MgSc₂Se₃ (Immm, no. 71); r2SCAN; states at the Fermi level: 0.51 per eV per atom
Mg3TiTa3N8 (R-3m); r2SCAN; states at the Fermi level: 0.17 per eV per atom
Sr₃Ag₂Ge₄ (C2/m, no. 12); r2SCAN; states at the Fermi level: 0.43 per eV per atom
Ti₂SbS (R3m, no. 160); r2SCAN; states at the Fermi level: 0.65 per eV per atom